compound, space group, theory, remark, result
cubic Cs2I6Zr, -, rev-vdW-DF2, -, iodine loss energy referenced to the elemental solid 1.24 eV per I atom
cesium gallium iodide CsGaI4, "P42/nmc, tetragonal", rev-vdW-DF2, the crystal is unstable, iodine loss energy referenced to the elemental solid 0.28 eV per I atom
cubic Cs2I6Ti, -, r²SCAN+rVV10, -, iodine loss energy referenced to the elemental solid 0.70 eV per I atom; relative mass loss Δm/m0 for the first I removal step 11.8 %